Computed values

| crystal | space group | case | functional | remark | result |
|---|---|---|---|---|---|
| Ba13Sn8Si6As22 | I-42m | vacancy on the Ba sublattice (VBa), Wyckoff 16j, (x, y, z) = (0.13, 0.37, 0.58), defect E_f minimized over growth conditions | r2SCAN+rVV10 with HSE06 band edges | - | defect formation energy of the 0 charge state for EF at the valence band edge 1.84 eV; defect formation energy of the -1 charge state for EF at the valence band edge 1.87 eV; defect formation energy of the -2 charge state for EF at the valence band edge 1.98 eV |
| CaTa2O(P4O13)(P2O7) | C2/m | F on O's site, site 4i at 0.28 0 0.46, in the growth that favours it most | r2SCAN with HSE06 band edges | further charges may be stable; Its formation energy is below zero at every Fermi level, so either the crystal takes up this defect in bulk, or a competing phase that would limit it isn't listed | defect formation energy of the +1 charge state for EF at the valence band edge -3.92 eV; defect formation energy of the 0 charge state for EF at the valence band edge -0.12 eV |
| α-Zn2V2O7 | - | F replacing O (F_O), 8f (0.22, 0.42, 0.11), growth conditions giving the lowest defect formation energy | r2SCAN with HSE06 band edges | - | defect formation energy of the +1 charge state for EF at the valence band edge -2.03 eV; defect formation energy of the 0 charge state for EF at the valence band edge 0.62 eV; defect formation energy of the -1 charge state for EF at the valence band edge 5.61 eV |
| PbSb2O6-type CaSb2O6 | - | N replacing O (NO), in the growth regime where the defect forms most readily | r2SCAN with HSE06 band edges | further charges may be stable | defect formation energy of the 0 charge state for EF at the valence band edge 3.52 eV; defect formation energy of the -1 charge state for EF at the valence band edge 6.61 eV |